Calculated properties

When rhombohedral Cd4SSeTe2 (R3m) is calculated with r2SCAN (remark: without LO-TO splitting), the highest optical phonon frequency at Γ is 267 1/cm.

We ran r²SCAN with HSE06 band edges on the point defect V_Ho in orthorhombic MoHoB4 (Pbam) (growth conditions giving the lowest defect formation energy) (remark: further charges may be stable) and found that its defect formation energy E^f for a mid-gap Fermi level is 4.10 eV.

We ran PET-OMat-S (machine-learned potential) on monoclinic Ni3PtCo2Mn2 (C2/m) (remark: not the ground state) and found that its bulk elastic modulus is 211 GPa.

When a neutral C vacancy in HfNb2C2 (R-3m) is calculated with r2SCAN, the net moment change per monovacancy (ΔM_vac) is 0.00 Bohr magnetons.

We ran r2SCAN on tetragonal Al5Ga3Ba2 (P-4m2) and found that its Re εr at 633 nm wavelength is 7.0 and its imaginary part of the dielectric function at 633 nm is 33.

We ran r2SCAN on triclinic Sr2MgZn2Sn2P4O16 (P1) and found that its volume per atom is 14 Å³ per atom.

When tetragonal SnInAuTe4 (I-4) is calculated with HSE06, the effective mass of electrons is 0.09 mₑ.

We ran HSE06 + spin-orbit coupling on holes in CdSiP2 (I-42d) and found that its Seebeck coefficient S at T = 300 K and doping concentration 1e+18 cm⁻³ is 413 μV K⁻¹, its Seebeck coefficient S at T = 300 K and doping concentration 1e+19 cm⁻³ is 238 μV K⁻¹, its Seebeck coefficient S at T = 300 K and doping concentration 1e+20 cm⁻³ is 150 μV K⁻¹ and its Seebeck coefficient S at T = 300 K and doping concentration 1e+21 cm⁻³ is 88 μV K⁻¹.

We ran r²SCAN+rVV10 on monoclinic MoAl2GaTe6 (C2) and found that its volume per atom is 31 Å³ per atom.

When Co5Pd (P-3m1) (at 5 GPa) is calculated with WC, the density of states N(E) averaged over approximately EF ± 0.2 eV is 1.105 states/eV per atom, the DOS spin polarization near EF is -70.54 % and the largest on-site spin moment is 1.755 Bohr magnetons.

We ran r²SCAN+rVV10 with HSE06 band edges on the Au(111)/YOF(0001) (rhombohedral oxyfluoride type) interface and found that its n-type SBH is 4.00 eV.

When AlB2-type gadolinium diboride is calculated with r2SCAN, the Re εr at 633 nm wavelength is 6.6 and the imaginary part of the dielectric function at 633 nm is 11.